Computed values

Ta Σ3(111) GB + Al
functional: DFT (PBE)
segregation energy: -1.20 eV per solute
embrittling potency: -0.285 eV per solute
segregation energy of the least bound solute: -1.20 eV
boundary expansion: 0.518 Å